First-principles data

Within r2SCAN+rVV10 with HSE06 band edges, antisite Ga on the Cu sublattice in La2CuGaSe5 (space group Cmc21, no. 36) (in the growth that favours it most) (remark: further charges may be stable) is found to have an E_f(q = +2, EF = E_VBM) of -1.24 eV, an E_f(q = +1, EF = E_VBM) of -0.28 eV and an E_f(q = 0, EF = E_VBM) of 0.90 eV.

LaAu2Ga2 (space group I4/mmm) was studied in r²SCAN, where its bare intraband plasma frequency ħω_p equals 5.60 eV, its lowest principal unscreened plasma frequency equals 5.28 eV, its position of the lowest plasmon resonance equals 12.19 eV, its localised surface plasmon Q factor (−ε1/ε2) for 633 nm light equals 0.23, its solar energy absorption of an opaque layer equals 36 % and its daylight transmission at 10 nm thickness equals 30 %.

Ag3VSeS3 (space group R3m, no. 160) was studied in r2SCAN+rVV10, where its bulk modulus equals 26 GPa.

Within r²SCAN, Cu2ZnHfS4 (space group I-42m, no. 121) is found to have a largest thickness-shear coupling k² of 0.4 %, a maximum e31,f of a clamped film of 0.12 C/m2 and a maximum piezoelectric energy-harvesting figure of merit (FOM) of 0.18 GPa.

Within r2SCAN+rVV10 shifted to the HSE06 gap, PbI2 (space group P63mc) is found to have a photon energy hν at the 1 per micron onset of direct absorption of 3.25 eV, a calculated absorption edge offset above Eg of 0.32 eV, a photon energy hν at the 10 per micron onset of direct absorption of 3.73 eV, a coefficient of direct absorption for 589 nm light of 0.00 per μm and an ideal solar conversion efficiency of a 0.5 micron thick PV cell without phonon-assisted absorption of 3.1 %.

Within r²SCAN, Ta6CrFe5 (space group Cmmm, no. 65) is found to have an average QTAIM atomic volume of Ta of 14.8 Å³, an average QTAIM atomic volume of Cr of 13.1 Å³ and an average QTAIM atomic volume of Fe of 14.1 Å³.

Within r²SCAN, amorphous Fe73Co16B11 (remark: a learned potential made the glass) is found to have a harmonic vibrational heat capacity per unit mass at 500 K of 0.465 J/g·K and a harmonic vibrational heat capacity per unit mass at 600 K of 0.471 J/g·K.

L12-ordered Ni3Co (+0.8% biaxial strain in the (001) plane) was studied in r²SCAN (remark: doubtful: the cells may be in different spin or electronic states, so their differences needn't come from the stated change), where its min. optical phonon freq. at Γ (imag. as negative) equals 199.1 cm⁻¹.